{"formula": "HeZn6O6", "sg": "Pm-3", "xc": "r2SCAN with spin–orbit coupling", "ΔSO [eV]": 0.029, "spin splitting of the valence band [meV]": 0.00, "linear spin-splitting coefficient for holes [eV Å]": 0.00, "CB spin splitting [meV]": 0.00, "linear spin-splitting coefficient of the conduction band [eV Å]": 0.00}
{"formula": "AcOBr", "sg": "P4/nmm", "xc": "r2SCAN with spin–orbit coupling", "ΔSO [eV]": 0.50, "spin splitting of the valence band [meV]": 0.00, "linear spin-splitting coefficient for holes [eV Å]": 0.00, "CB spin splitting [meV]": 0.00, "linear spin-splitting coefficient of the conduction band [eV Å]": 0.00}
{"formula": "Cu3I2Cl", "sg": "Imm2", "xc": "r2SCAN with spin–orbit coupling", "ΔSO [eV]": 0.22, "spin splitting of the valence band [meV]": 0.00, "linear spin-splitting coefficient for holes [eV Å]": 0.08, "CB spin splitting [meV]": 0.00}
{"formula": "Cs6BrF5", "sg": "C2/m", "xc": "r2SCAN with spin–orbit coupling", "ΔSO [eV]": 0.29, "spin splitting of the valence band [meV]": 0.00, "linear spin-splitting coefficient for holes [eV Å]": 0.00, "CB spin splitting [meV]": 0.00, "linear spin-splitting coefficient of the conduction band [eV Å]": 0.00}
{"formula": "CaY2S4", "sg": "Fd-3m", "xc": "r2SCAN with spin–orbit coupling", "ΔSO [eV]": 0.088, "spin splitting of the valence band [meV]": 0.00, "linear spin-splitting coefficient for holes [eV Å]": 0.00, "CB spin splitting [meV]": 0.00, "linear spin-splitting coefficient of the conduction band [eV Å]": 0.00}
{"formula": "Sc2S3-type Lu2Se3", "xc": "r2SCAN with spin–orbit coupling", "ΔSO [eV]": 0.46, "spin splitting of the valence band [meV]": 0.00, "linear spin-splitting coefficient for holes [eV Å]": 0.00, "CB spin splitting [meV]": 0.00, "linear spin-splitting coefficient of the conduction band [eV Å]": 0.00}
{"formula": "Mg2TeSe", "sg": "P4/mmm", "xc": "r2SCAN with spin–orbit coupling", "ΔSO [eV]": 0.66, "spin splitting of the valence band [meV]": 0.00, "linear spin-splitting coefficient for holes [eV Å]": 0.00, "CB spin splitting [meV]": 0.00, "linear spin-splitting coefficient of the conduction band [eV Å]": 0.00}
{"formula": "ordered BaSe0.75S0.25", "sg": "R-3m", "xc": "r2SCAN with spin–orbit coupling", "ΔSO [eV]": 0.36, "spin splitting of the valence band [meV]": 0.00, "linear spin-splitting coefficient for holes [eV Å]": 0.00, "CB spin splitting [meV]": 0.00, "linear spin-splitting coefficient of the conduction band [eV Å]": 0.00}